First-principles data

Li2ZnF4 (C2/m); DFT-r2SCAN; nearest neighbours (Li–F) 1.82 Å; nearest neighbours (Zn–F) 2.00 Å